| crystal | space group | functional | DOS effective mass m_d* of the conduction band [m₀] | effective DOS N_c (T = 300 K) [cm^-3] | E_CB2 − E_CB1 [eV] | hole effective mass m_p* [m₀] | hole DOS effective mass [m₀] | effective valence band density of states (300 K) [cm^-3] |
|---|---|---|---|---|---|---|---|---|
| triclinic C26H22N2O10S2 | P-1, #2 | r2SCAN+rVV10 | 12 | 1e+21 | 1.12 | 6.9 | 5.9 | 3.6e+20 |